| crystal | symmetry | case | functional | CBM depth below vacuum [eV] |
|---|---|---|---|---|
| Li3Sr2NbN4 | Pnnm | (001) facet, terminated by Li2SrN2 over Li2Sr2Nb2N4, from the bulk band edges | DFT-r2SCAN | 0.5 |
| K2NaMoF6 | Fm-3m | (100) surface, ending in half a plane of K2F2 over NaMoF4, from the bulk band edges | r2SCAN+U | 0.0 |